hybrid DFT (HSE06) gives Hf₂ZrPd₄Ge₂Si₂ in Immm a cell volume V (22 atoms) of 358.3 Å³.
r²SCAN+rVV10 predicts that Hg8Cd7TiTe8S8 in P1 has a cell volume V of 946.6 Å³ and a number of atoms in the cell of 32.
r²SCAN+D4 predicts that La₃N₂F₂ in R3̄m has a cell volume V (hexagonal axes) of 376.1 Å³, a number of atoms in the cell of 21 and a volume per atom of 17.91 Å³.
DFT (PBEsol) predicts that Sc4GaAl3N8 in R3m has a cell volume V (hexagonal axes, 48 atoms) of 473.8 Å³ and a volume per atom of 9.871 Å³.